{"compound": "Sc₄BBi₂", "space_group": "I4/mmm, No. 139", "system": "(101)-oriented surface, top layer half a plane of Sc, then Bi", "method": "r²SCAN", "electron work function [eV]": 3.22}
{"compound": "Ge₂As₂Te₅", "space_group": "P3̄m1, No. 164", "system": "-2.25% strain applied along the [112̄0] axis", "method": "r²SCAN+rVV10", "calculated smallest direct gap [eV]": 0.346}
{"compound": "Fe(PO4)F", "space_group": "C2/c", "system": "at 600 K", "method": "r²SCAN+U", "median group velocity of heat-carrying phonons along the direction of lowest thermal conductivity [km/s]": 1.7, "median phonon lifetime (heat-carrying modes, minimum-κ direction) [ps]": 1.1}
{"compound": "CdZnSe2", "space_group": "P3m1", "method": "r²SCAN+rVV10", "specific heat cv at 298 K [J/(g K)]": 0.284}
{"compound": "La₃Si₂O₈F", "space_group": "C2/c, No. 15", "system": "calculated at 300 K", "method": "r²SCAN", "lattice thermal conductivity (κl) along [100] [W m-1 K-1]": 2.0, "lattice thermal conductivity along the b axis [W m-1 K-1]": 2.3, "lattice thermal conductivity along the c axis [W m-1 K-1]": 2.5}
{"compound": "Magnéli phase tetratitanium heptaoxide", "measured": "formation enthalpy -3389.6 kJ/mol (298 K)", "method": "revPBE", "formation energy [eV atom⁻¹]": -2.81}
{"compound": "Pd₂Ni₅Fe", "space_group": "I4/mmm, No. 139", "method": "r²SCAN + SOC", "magnetic polarization J (spin only) [T]": 0.87}
{"compound": "AuAg₂MnS₄", "space_group": "I4̄2m, No. 121", "system": "+1% isotropic strain within the (001) plane", "method": "MACE-MPA-0 (machine-learned potential)", "remark": "doubtful: it relaxed to a cell whose proportions differ from the given one's by over 8%; without LO-TO splitting", "highest phonon wavenumber at q = 0 (without LO–TO splitting) [1/cm]": 340}
{"compound": "beryllium difluoride (BeF₂)", "space_group": "I4̄2d, No. 122", "measured": "BeF2 (amorphous): density 1.986 g/cm³ (298 K)", "method": "HSE06", "mass per unit volume [g/cm³]": 1.942, "lattice parameter a [Å]": 4.771, "unit-cell edge length c [Å]": 7.064}
{"compound": "Pt₂TbGe₂", "space_group": "P4/nmm, No. 129", "method": "r²SCAN", "mass per unit volume [g/cm³]": 12.5}
{"compound": "GaAsSb (Sb content 50%)/In₀.₂₅Al₀.₇₅As₀.₆₈₇₅Sb₀.₃₁₂₅ (substrate: InP(001))", "method": "HSE06 + SOC", "CBM of In₀.₂₅Al₀.₇₅As₀.₆₈₇₅Sb₀.₃₁₂₅ relative to GaAs₀.₅Sb₀.₅ [eV]": 0.416, "VBM of GaAs₀.₅Sb₀.₅ relative to In₀.₂₅Al₀.₇₅As₀.₆₈₇₅Sb₀.₃₁₂₅ [eV]": 0.413, "calculated band gap of GaAs₀.₅Sb₀.₅ [eV]": 0.741, "calculated band gap of In₀.₂₅Al₀.₇₅As₀.₆₈₇₅Sb₀.₃₁₂₅ [eV]": 1.57}
{"compound": "Th₂CI₃", "space_group": "C2/m, No. 12", "system": "(101̄)-oriented surface", "method": "r²SCAN", "electron work function [eV]": 3.71}
{"compound": "Ba2CuMn(P2O7)2", "space_group": "P1", "method": "r²SCAN+U", "stiffness coefficient c45 [GPa]": 4.9, "stiffness coefficient c46 [GPa]": 1.9, "stiffness coefficient c56 [GPa]": -3.7}
{"compound": "Li3Hg2SbO6", "space_group": "C2/m", "method": "r²SCAN", "energy above the convex hull [meV per atom]": 109, "cohesive energy (E_coh) [eV atom⁻¹]": 3.48, "mass per unit volume [g/cm³]": 7.54, "E_form (SOC) [eV atom⁻¹]": -1.365}
{"compound": "inverse spinel magnesium gallium oxide", "space_group": "Imma, No. 74", "system": "negative charge carriers (e⁻)", "method": "HSE06 + SOC", "maximum S²σ/τ at room temperature [×10¹⁰ W/(m K² s)]": 2.2, "maximum S²σ/τ at 600 K [×10¹⁰ W/(m K² s)]": 6.2, "maximum S²σ/τ at 900 K [×10¹⁰ W/(m K² s)]": 11}
{"compound": "monazite lanthanum chromate(V)", "method": "r²SCAN+U", "Cr quadrupolar coupling magnitude [MHz]": 22.2, "highest pure quadrupole resonance frequency of chromium [MHz]": 12.2}
{"compound": "In₂NaSbO₆", "space_group": "R3, No. 146", "method": "r²SCAN", "CBM effective mass [m0]": 0.27}
{"compound": "tellurium-I", "system": "calculated at 600 K", "method": "r²SCAN+rVV10", "frequency ω at which the normalized cumulative κL reaches 50% [1/cm]": 28, "frequency ω at which the normalized cumulative κL reaches 90% [1/cm]": 53}
{"compound": "SnAu₂Ba₅", "space_group": "I4/mcm, No. 140", "method": "r²SCAN", "worst-axis resistivity scaling figure of merit ρ0 × λ [×10⁻¹⁶ Ω m²]": 72.0, "spin polarization of the current [%]": -26}
{"compound": "BiAg₂O₃", "space_group": "Pnn2, No. 34", "method": "r²SCAN shifted to the HSE06 gap", "calculated absorption onset relative to the band gap [eV]": 0.06, "absorption threshold for vertical transitions at α = 10 μm⁻¹ [eV]": 1.88, "direct optical absorption coefficient α at λ = 589 nm [per μm]": 30, "ideal solar conversion efficiency of a 0.5 micron thick PV cell without phonon-assisted absorption [%]": 28.5}
{"compound": "W₅Ta₄", "space_group": "P3̄m1, No. 164", "method": "r²SCAN", "formation energy [eV atom⁻¹]": -0.11}
{"compound": "Co₄Fe₃Si", "space_group": "I4/mmm, No. 139", "method": "PET-OMat-S (machine-learned potential)", "lowest ω_opt(Γ) (< 0 if imaginary) [1/cm]": 170.6}
{"compound": "rock-salt MgS", "space_group": "Fm-3m", "system": "electrons", "method": "PBEsol on HSE06 bands", "phonon cutoff energy [meV]": 51}
{"compound": "face-centered cubic zirconium", "method": "r²SCAN", "stiffness coefficient c11 [GPa]": 113, "stiffness coefficient c12 [GPa]": 77.7, "stiffness coefficient c44 [GPa]": 50.7}